Simulation summary

MACE-MPA-0 (machine-learned potential) predicts that hexagonal RhCu in #187 has a volume of the unit cell of 26.62 Å³, a number of atoms in the cell of 2 and a volume per atom of 13.31 Å³.
PET-OMAD-S (machine-learned potential) gives Mg2SSe in Cm a volume of the unit cell (16 atoms) of 388.4 Å³.
DFT-PBE predicts that cubic V2WTa in #225 has a volume of the unit cell (Z = 4) of 244.4 Å³.
DFT-r2SCAN gives CsMnBr2Cl2 in R-3 a volume of the unit cell (hexagonal axes, Z = 9) of 1831 Å³.
DFT-PBE predicts that hexagonal Y7Rh3 in #186 has a volume of the unit cell of 521.2 Å³ and a number of formula units Z of 2.
DFT (LDA) predicts that GeSb2Te4 in R-3m has a volume of the unit cell (hexagonal axes, Z = 3) of 604.0 Å³.
PET-OMat-S (machine-learned potential) gives rhombohedral SrTaN2 in #166 a volume of the unit cell (hexagonal axes, 12 atoms) of 160.6 Å³.
DFT-r2SCAN gives cubic Fe3Al2Si3O12 in #230 a volume of the unit cell (Z = 8) of 1526 Å³.